According to r2SCAN, the (001) surface of Ca2Al2SiO7 in P21 (ending in O over CaSiO, from the bulk band edges) has a surface electron affinity of 2.08 eV.
At the r²SCAN+U level, BaO8P2V(100) surface in C2/m (outermost layer O, subsurface O, from the bulk band edges) shows a surface electron affinity of 6.16 eV.